Computed values

DFT (PBEsol) gives GeSiO4 (C2221) a mean linear thermal expansion coefficient at 300 K of 16.88 10⁻⁶/K, a mean Grüneisen parameter at 300 K of 0.456, a heat capacity at constant pressure at 300 K of 99.30 J/(mol K) and an entropy at 298.15 K of 106.50 J/(mol K).
r²SCAN+rVV10 gives MgTe (#176) an isochoric heat capacity (50 K) of 19.4 J/(mol K), an isochoric heat capacity (100 K) of 32.6 J/(mol K), an isochoric heat capacity (200 K) of 43.6 J/(mol K), an isochoric heat capacity (298 K) of 46.8 J/(mol K), an isochoric heat capacity (600 K) of 49.2 J/(mol K) and an isochoric heat capacity (1000 K) of 49.6 J/(mol K).
r2SCAN meta-GGA gives LaZn2In2 (#139) an energy above hull of 0.0 meV/atom, a cohesive energy of 2.85 eV/atom, a states at Fermi level of 0.29 per eV per atom, an unenhanced Sommerfeld coefficient of 3.45 mJ/(mol K²) and a density of 7.36 g/cm³.
r²SCAN+rVV10 gives RhS2O6F2 (#2) a vibrational entropy (50 K) of 28 J/(mol K), a vibrational entropy (100 K) of 73 J/(mol K), a vibrational entropy (200 K) of 152 J/(mol K), a vibrational entropy (298 K) of 217 J/(mol K), a vibrational entropy (600 K) of 363 J/(mol K) and a vibrational entropy (1000 K) of 490 J/(mol K).
r2SCAN meta-GGA gives La2MgCo5B2 (P4/mbm) an energy above hull of 222 meV/atom, a cohesive energy of 4.59 eV/atom, a states at Fermi level of 0.29 per eV per atom, an unenhanced Sommerfeld coefficient of 6.9 mJ/(mol K²) and a density of 7.26 g/cm³.
r2SCAN meta-GGA predicts that VNiRhIr (#47) has an energy above hull of 19 meV/atom, a cohesive energy of 5.85 eV/atom, a states at Fermi level of 0.61 per eV per atom, an unenhanced Sommerfeld coefficient of 5.80 mJ/(mol K²), a density of 13.1 g/cm³ and a formation energy with spin-orbit coupling of -0.383 eV/atom.
DFT (PBEsol) predicts that VWN2 (#189) has a mean linear thermal expansion coefficient at 300 K of 4.734 10⁻⁶/K, a mean Grüneisen parameter at 300 K of 1.671, a heat capacity at constant pressure at 300 K of 73.80 J/(mol K) and an entropy at 298.15 K of 59.84 J/(mol K).
PET-OMAD-S (machine-learned potential) gives Ba2ScSnO6 (#225) a lowest optical phonon at the zone centre (negative if imaginary) of 75.58 cm⁻¹, a mean linear thermal expansion coefficient at 300 K of 11.17 10⁻⁶/K, a mean Grüneisen parameter at 300 K of 1.791, a heat capacity at constant pressure at 300 K of 216.8 J/(mol K) and an entropy at 298.15 K of 260.1 J/(mol K).
r²SCAN+rVV10 gives amorphous Ti42Al29Hf29 oxide (remark: a learned potential made the glass) a vibrational entropy at 300 K of 2.03 k_B per atom and a zero-point energy of 77.3 meV/atom.
PBEsol+DMFT predicts that HfVTi2S8 (#156) has an electronic heat capacity coefficient γ of 28.43 mJ/(mol K²).
r2SCAN meta-GGA predicts that Ir2FeGa (#139) has an energy above hull of 0.0 meV/atom, a cohesive energy of 5.79 eV/atom, a states at Fermi level of 0.43 per eV per atom, an unenhanced Sommerfeld coefficient of 4.08 mJ/(mol K²), a density of 15.45 g/cm³ and a formation energy with spin-orbit coupling of -0.329 eV/atom.
r2SCAN meta-GGA gives MgRuPt6 (#12) an energy above hull of 84 meV/atom, a cohesive energy of 5.52 eV/atom, a states at Fermi level of 1.08 per eV per atom, an unenhanced Sommerfeld coefficient of 20.40 mJ/(mol K²), a density of 17.74 g/cm³ and a formation energy with spin-orbit coupling of -0.244 eV/atom.
r2SCAN meta-GGA gives Mg6AuSn (#123) an energy above hull of 82 meV/atom, a cohesive energy of 2.35 eV/atom, a states at Fermi level of 0.32 per eV per atom, an unenhanced Sommerfeld coefficient of 6.08 mJ/(mol K²), a density of 4.68 g/cm³ and a formation energy with spin-orbit coupling of -0.238 eV/atom.
r²SCAN+rVV10 predicts that defect chalcopyrite CdGa2Te4 has an isochoric heat capacity (50 K) of 81.2 J/(mol K), an isochoric heat capacity (100 K) of 133.0 J/(mol K), an isochoric heat capacity (200 K) of 161.7 J/(mol K), an isochoric heat capacity (298 K) of 168.7 J/(mol K), an isochoric heat capacity (600 K) of 172.9 J/(mol K) and an isochoric heat capacity (1000 K) of 174.3 J/(mol K).
r²SCAN+rVV10 predicts that LaPd4Bi4 (#87) has an energy above hull of 95 meV/atom, a cohesive energy of 4.05 eV/atom, a states at Fermi level of 0.49 per eV per atom, an unenhanced Sommerfeld coefficient of 10.44 mJ/(mol K²), a density of 10.38 g/cm³ and a formation energy with spin-orbit coupling of -0.438 eV/atom.
PBEsol+DMFT gives MnFeCoNi (#160) (+1.5% (0001) biaxial strain) an electronic heat capacity coefficient γ of 40.92 mJ/(mol K²).